Computed values

With r²SCAN, we obtain for InOF (indium oxyfluoride) (space group Pbcm) an indium 5s occupation number per atom of 0.5, an occupied In 5s band centre relative to the VBM of -5.04 eV, an indium 5p occupation number per atom of 0.6, an occupied In 5p band centre relative to the VBM of -3.46 eV, an oxygen 2p occupation number per atom of 4.9 and an occupied O 2p band centre relative to the VBM of -2.05 eV. With r²SCAN, we obtain for FeInZrSe3 (space group Cmcm) a selenium 4p occupation number per atom of 4.6 and a mean energy of the filled selenium 4p states measured from the Fermi level of -3.81 eV. Calculations on Sr2MnPt3Ge4 (space group P-4m2) with r²SCAN yield a germanium 4p occupation number per atom of 3.1 and a mean energy of the filled germanium 4p states measured from the Fermi level of -3.30 eV. With r²SCAN, we obtain for In1 O6 Pd3 (space group Cmmm) a palladium 4d occupation number per atom of 8.2, a mean energy of the filled palladium 4d states measured from the Fermi level of -3.91 eV, an indium 5s occupation number per atom of 0.6, a mean energy of the filled indium 5s states measured from the Fermi level of -6.10 eV, an indium 5p occupation number per atom of 0.7 and a mean energy of the filled indium 5p states measured from the Fermi level of -5.15 eV. With r2SCAN+U, we obtain for Fr2CeAgI6 (space group Fm-3m) a silver 4d occupation number per atom of 10, an occupied Ag 4d band centre relative to the VBM of -2.79 eV, a cerium 5d occupation number per atom of 1.8, a cerium 4f occupation number per atom of 1.2, an occupied Ce 4f band centre relative to the VBM of -0.05 eV and an iodine 5p occupation number per atom of 5.5. With r2SCAN+rVV10, we obtain for C18H12Br5Fe2N6S6 (space group R3) a hydrogen 1s occupation number per atom of 0.7, an occupied H 1s band centre relative to the VBM of -7.86 eV, a sulfur 3p occupation number per atom of 3.7, an occupied S 3p band centre relative to the VBM of -4.72 eV, a bromine 4p occupation number per atom of 5.6 and an occupied Br 4p band centre relative to the VBM of -2.19 eV. Calculations on In2 Mg1 Sn5 (space group Imm2) with r²SCAN yield a tin 5p occupation number per atom of 2.5 and a mean energy of the filled tin 5p states measured from the Fermi level of -3.23 eV. Calculations on La2Rh4PtSn3 (space group P-4m2) with r²SCAN yield a platinum 5d occupation number per atom of 9.0, a mean energy of the filled platinum 5d states measured from the Fermi level of -3.03 eV, a tin 5s occupation number per atom of 1.3, a mean energy of the filled tin 5s states measured from the Fermi level of -7.96 eV, a tin 5p occupation number per atom of 2.6 and a mean energy of the filled tin 5p states measured from the Fermi level of -3.14 eV. With r2SCAN+U, we obtain for Ni2 O6 Po1 Rb2 (space group C2/m) an oxygen 2p occupation number per atom of 5.1 and an occupied O 2p band centre relative to the VBM of -2.39 eV. Calculations on Cu3 Se4 W1 (space group P-43m) with r²SCAN yield a copper 3d occupation number per atom of 9.7, a mean energy of the filled copper 3d states measured from the Fermi level of -3.68 eV, a tungsten 5d occupation number per atom of 5.0, a mean energy of the filled tungsten 5d states measured from the Fermi level of -4.52 eV, a selenium 4p occupation number per atom of 4.5 and a mean energy of the filled selenium 4p states measured from the Fermi level of -4.90 eV. Calculations on Ce1 Ge1 O1 Se2 (space group P21/m) with r²SCAN yield a cerium 5d occupation number per atom of 1.4, a mean energy of the filled cerium 5d states measured from the Fermi level of -4.11 eV, a cerium 4f occupation number per atom of 1.0, a mean energy of the filled cerium 4f states measured from the Fermi level of -1.37 eV, a germanium 4s occupation number per atom of 1.7 and a mean energy of the filled germanium 4s states measured from the Fermi level of -7.24 eV. With r2SCAN+rVV10, we obtain for Ce1 K3 Np2 Te6 (space group C2/m) a neptunium 5f occupation number per atom of 4.2, an occupied Np 5f band centre relative to the VBM of -0.72 eV, a tellurium 5s occupation number per atom of 1.7, an occupied Te 5s band centre relative to the VBM of -10.58 eV, a tellurium 5p occupation number per atom of 4.7 and an occupied Te 5p band centre relative to the VBM of -2.18 eV.